According to r²SCAN+rVV10, La2Se4SrY (space group P2/m, monoclinic) has a ρλ along the worst axis of 19.9 ×10⁻¹⁶ Ω m².
According to r²SCAN+rVV10, As4Te4 (space group P2_1/c, monoclinic) has a volumetric mass density of 5.26 g/cm3, an energy relative to competing phases of 69 meV atom⁻¹ and a cohesive energy of 2.72 eV atom⁻¹.
At the r²SCAN with HSE06 band edges level, Mg on amorphous SiO2 (remark: a learned potential made the glass; doubtful) shows a hole Schottky barrier of 5.87 eV.
At the DFT-r2SCAN level, HfN4Sc4 (space group R-3m, rhombohedral) shows an a-axis plasma energy of 4.3 eV and an ωp (E ∥ c) of 1.9 eV.
At the r²SCAN+rVV10 level, BC glass (atomic ratio B:C = 25:75, mass density 3.028 g cm⁻³) (remark: a learned potential made the glass; the glass is under strong stress) shows a specific heat capacity in the harmonic approximation at 100 K of 0.0792 J g⁻¹ K⁻¹, a specific heat capacity in the harmonic approximation at 150 K of 0.214 J g⁻¹ K⁻¹, a specific heat capacity in the harmonic approximation at 200 K of 0.389 J g⁻¹ K⁻¹, a specific heat capacity in the harmonic approximation at 250 K of 0.578 J g⁻¹ K⁻¹, a specific heat capacity in the harmonic approximation at 300 K of 0.764 J g⁻¹ K⁻¹ and a specific heat capacity in the harmonic approximation at 400 K of 1.09 J g⁻¹ K⁻¹.
At the SevenNet-l3i5 (machine-learned potential) level, V2MoC2 (space group Cmc21) shows a minimum optical phonon frequency ω_min at the Γ point (imaginary modes negative) of 57.90 1/cm.
According to r²SCAN with HSE06 band edges, a strontium interstitial in ordered Ba0.25Sr0.75F2 (space group Pm-3m, cubic) (in the growth environment that most promotes this defect) has a charge-state +2 formation energy (EF at the VB maximum) of -11.24 eV and a charge-state 0 formation energy (EF at the VB maximum) of 4.29 eV.
At the HSE06 + SOC level, CdGa4As4Se (space group R3m) shows a relaxation-time-normalized electrical conductivity of the undoped crystal parallel to the a axis at 600 K of 0.00011 ×10¹⁸ per Ω m s, a relaxation-time-normalized electrical conductivity of the undoped crystal parallel to the a axis at 900 K of 0.0062 ×10¹⁸ per Ω m s, a conductivity-to-relaxation-time ratio (undoped, c direction, 600 K) of 8.9e-05 ×10¹⁸ per Ω m s and a conductivity-to-relaxation-time ratio (undoped, c direction, 900 K) of 0.0049 ×10¹⁸ per Ω m s.